Simulation summary

CuPtYCa (Amm2) | r²SCAN | CIE 1976 lightness 77 | a* coordinate in CIELAB color space 4 | b* value 4 | chroma in the CIE L*a*b* colour space 6
Rh₁₃Mg₃ (Amm2) | r²SCAN | orbital-resolved DOS at EF for Rh 4d (eV⁻¹ per Rh atom) 1.26
Ag₅AsO₄Se (P4/nmm) | r²SCAN | static k value 14.0
In₂Ni₄Y₂Ca (C2/m) | r²SCAN | shortest Ni–Ni distance 2.39 angstrom | first-neighbor distance r(Ni–In) 2.54 angstrom | first-neighbor distance r(Ca–Ni) 2.81 angstrom | first-neighbor distance r(Y–Ni) 2.85 angstrom
Au(111) [Fm3̄m]/CaMg₂N₂(0001) [P3̄m1] | r2SCAN+rVV10 (remark: this method failed a lab check: work of separation) | work of separation per unit area 1.35 J/m²
Al₆AgLa (P4/mmm) | r²SCAN | CIE 1976 lightness 81 | a* coordinate in CIELAB color space 0.00 | b* value -4 | chroma in the CIE L*a*b* colour space 4
PtIrZr₂ (Pmc2₁) | r²SCAN | compression modulus 178 GPa
VZrTi₂Ge₂ (P4̄m2) | HSE (remark: without LO-TO splitting) | highest optical phonon frequency at Γ 343 cm^-1
Cu2Ga4Te7 (C2) | HSE | volume per atom 29.3 Å3/atom
TaPtCu (P-6m2) | r²SCAN | unscreened free-carrier plasma energy ħω_p 6.12 eV | lowest bare plasma energy over all polarisations 5.46 eV | energy of the lowest-lying plasmon 14.17 eV | total solar absorptance of an opaque surface 42 % | daylight transmittance of a 10 nm film 20 % | energy width ΔE of the hyperbolic window 0.00 eV
IrNi₂Mn (I4̄m2) | r²SCAN | energy width ΔE of the hyperbolic window 0.00 eV | ⟨ε2^inter⟩ (800–2500 nm) 70
ammonium pentazolate (Pcca) | r2SCAN with spin–orbit coupling | r²SCAN energy gap with spin-orbit interaction 5.72 eV
Sc₂SbSe (Pmmn) | PBEsol with spin–orbit coupling | temperature coefficient of resistance (TCR) at 300 K 0.37 % per K | electrical resistivity at 77 K 3.6 micro-ohm cm | electrical resistivity ρ at 300 K of a 8 nm wire oriented along the most favourable of the three axes 36 micro-ohm cm | electronic mean free path λ at T = 300 K weighted by contribution to the current 7.6 nm | Drude relaxation time at 300 K 17 fs | electronic thermal conductivity from the Wiedemann–Franz law at 300 K 27 W/mK
InSc₂S (R3̄m) | r²SCAN | compression modulus 81 GPa
AlAgGeS₄ (I4̄), uniaxial ε_[001] = +2%, ε⊥ = 0 | r²SCAN | calculated minimum vertical band gap 2.781 eV
NiCaGeSi (Cmcm) | r²SCAN | modulus of rigidity 51.7 GPa | Young's modulus E 131 GPa | Poisson's coefficient ν 0.27 | density ρ 4.80 g cm⁻³ | B 92.5 GPa | elastic anisotropy index Aᵁ 0.31
BiCaO₃ (C2/c) | r²SCAN | principal component of the electric field gradient at the calcium site 3.25 ×10²¹ V/m² | Ca-site field-gradient asymmetry parameter 0.80 | modulus of the calcium nuclear quadrupole coupling e²Qq/h 3.20 MHz | highest Ca NQR frequency 0.640 MHz
Gd₂CN₃I (Cmmm) | r²SCAN | calculated direct gap Eg^dir 1.96 eV | calculated fundamental gap including spin–orbit effects 1.96 eV
SmFeGe (P4/nmm) | PBEsol+U+SOC | average DOS within approximately ±0.2 eV of the Fermi level 1.370 states/eV per atom | max. atomic spin moment ms 5.153 Bohr magnetons | largest absolute orbital contribution to an atom's magnetic moment 2.009 Bohr magnetons
Sc2Se3 (Immm) | revPBE0 | calculated bandgap 2.21 eV; vs measured: Sc2Se3 (Fddd): band gap = 2.13 eV
AgNi₂S₄ (P2/m), under biaxial strain of -0.8% in the (001) plane | r²SCAN | calculated bandgap 0.00 eV
CuPt₉Rh₂ (P4/mmm) | r²SCAN | mean local plus induced spin moment per Rh atom 1.43 Bohr magnetons
Cu₃Ti₂ (103) (I4/mmm), outermost layer a half-occupied layer of Cu, subsurface Ti, Cu and Cu | r²SCAN | surface energy 2.12 J/m²
RaTeF (C2/m) | r2SCAN+rVV10 | occupation n_5s per Te atom 1.9 | centroid of the occupied Te 5s PDOS (E_VBM = 0) -10.26 eV | occupation n_5p per Te atom 4.8 | centroid of the occupied Te 5p PDOS (E_VBM = 0) -1.61 eV | occupation n_2p per F atom 5.8 | centroid of the occupied F 2p PDOS (E_VBM = 0) -4.66 eV
LaScNi4 (F-43m), Hf substituting for Sc, 1 in 4 | r²SCAN | energy of substitution 0.59 eV
In₀.₃₇₈Ga₀.₆₂₂As (F4̄3m), substitutionally disordered alloy | r2SCAN+rVV10 | ⟨dNN(In–As)⟩ 2.61 angstrom | ⟨dNN(Ga–As)⟩ 2.46 angstrom
Cs2CoPd2S4 (Fmmm) | r2SCAN+rVV10 | modulus of the cobalt nuclear quadrupole coupling e²Qq/h 115 MHz | highest Co NQR frequency 22.9 MHz | principal component of the electric field gradient at the sulfur site -4.18 ×10²¹ V/m² | S-site field-gradient asymmetry parameter 0.92 | modulus of the sulfur nuclear quadrupole coupling e²Qq/h 7.02 MHz | highest S NQR frequency 3.98 MHz
Rb3InBr4 (I4/mmm) | r2SCAN+rVV10 shifted to the HSE06 gap | ordinary refractive index at 589 nm 1.91 | nc(589 nm) 1.84
Mn₂CrV (Fm3̄m) | r²SCAN | unscreened free-carrier plasma energy ħω_p 5.04 eV | energy of the lowest-lying plasmon 15.29 eV | total solar absorptance of an opaque surface 49 % | daylight transmittance of a 10 nm film 20 % | ⟨ε2^inter⟩ (800–2500 nm) 8.1
MgRbH₂F (P4/mmm) | GGA-PBEsol | lowest Γ-point phonon frequency excluding acoustic modes (imaginary reported as negative) 159.4 cm^-1 | mean clamped-ion dielectric constant 3.120 | polarization-averaged long-wavelength refractive index 1.766 | signed birefringence (nε − nω) -0.098
Al₁₂Ta (Im3̄) | r²SCAN | modulus of rigidity 28.1 GPa | Young's modulus E 75.8 GPa | Poisson's coefficient ν 0.35 | density ρ 3.79 g cm⁻³ | B 83.4 GPa | elastic anisotropy index Aᵁ 0.28
Sr₂Sc₂B₄O₁₁ (P1̄), conduction-band electrons | HSE06 with spin–orbit coupling (remark: The electrons are so heavy that they may hop rather than move in bands, which the calculation assumes) | (PF/τ)_max (300 K) 7.2 ×10¹⁰ W/(m K² s) | (PF/τ)_max (600 K) 8.5 ×10¹⁰ W/(m K² s) | (PF/τ)_max (900 K) 10 ×10¹⁰ W/(m K² s)